Calculated properties

At the r2SCAN level, Zr₂Zn₂Al (P4/mbm) shows a σ_abs/V for a small spherical nanoparticle in water at λ = 400–700 nm of 16 μm²/μm³ and a σ_abs/V for a small spherical nanoparticle in water at λ = 700–1350 nm of 4.4 μm²/μm³. At the r2SCAN level, Mg2TiIr5Si2 (P4/mbm) shows a σ_abs/V for a small spherical nanoparticle in water at λ = 400–700 nm of 13 μm²/μm³ and a σ_abs/V for a small spherical nanoparticle in water at λ = 700–1350 nm of 3.6 μm²/μm³. At the r2SCAN level, Ti₂In₂C (R3̄m) shows a σ_abs/V for a small spherical nanoparticle in water at λ = 400–700 nm of 12 μm²/μm³ and a σ_abs/V for a small spherical nanoparticle in water at λ = 700–1350 nm of 4.3 μm²/μm³. According to r2SCAN, Mg₂PdZnGa (P2₁/m) has a σ_abs/V for a small spherical nanoparticle in water at λ = 400–700 nm of 14 μm²/μm³ and a σ_abs/V for a small spherical nanoparticle in water at λ = 700–1350 nm of 3.4 μm²/μm³. At the r2SCAN level, Sc₅Ni₄Si₆ (Immm) shows a σ_abs/V for a small spherical nanoparticle in water at λ = 400–700 nm of 13 μm²/μm³ and a σ_abs/V for a small spherical nanoparticle in water at λ = 700–1350 nm of 4.8 μm²/μm³. At the r2SCAN level, Sc₄PtCu₃ (R3̄m) shows a σ_abs/V for a small spherical nanoparticle in water at λ = 400–700 nm of 28 μm²/μm³ and a σ_abs/V for a small spherical nanoparticle in water at λ = 700–1350 nm of 7.2 μm²/μm³. At the r2SCAN level, Pt₂AgIn (P4/mmm) shows a σ_abs/V for a small spherical nanoparticle in water at λ = 400–700 nm of 17 μm²/μm³ and a σ_abs/V for a small spherical nanoparticle in water at λ = 700–1350 nm of 4.3 μm²/μm³. According to r2SCAN, YMg₂Ga₉ (P4/mmm) has a σ_abs/V for a small spherical nanoparticle in water at λ = 400–700 nm of 6.0 μm²/μm³ and a σ_abs/V for a small spherical nanoparticle in water at λ = 700–1350 nm of 1.5 μm²/μm³. At the r2SCAN level, W4Ni2C (Fd-3m) shows a σ_abs/V for a small spherical nanoparticle in water at λ = 400–700 nm of 10 μm²/μm³ and a σ_abs/V for a small spherical nanoparticle in water at λ = 700–1350 nm of 3.8 μm²/μm³. According to r2SCAN, TiV₆Mn₂ (C2/m) has a σ_abs/V for a small spherical nanoparticle in water at λ = 400–700 nm of 9.0 μm²/μm³ and a σ_abs/V for a small spherical nanoparticle in water at λ = 700–1350 nm of 3.9 μm²/μm³. According to r2SCAN, Sr₃Ag₉Ga₂ (Immm) has a σ_abs/V for a small spherical nanoparticle in water at λ = 400–700 nm of 26 μm²/μm³ and a σ_abs/V for a small spherical nanoparticle in water at λ = 700–1350 nm of 4.1 μm²/μm³. According to r2SCAN, MgPt₂Al₉ (I4₁/amd) has a σ_abs/V for a small spherical nanoparticle in water at λ = 400–700 nm of 9.8 μm²/μm³ and a σ_abs/V for a small spherical nanoparticle in water at λ = 700–1350 nm of 3.0 μm²/μm³.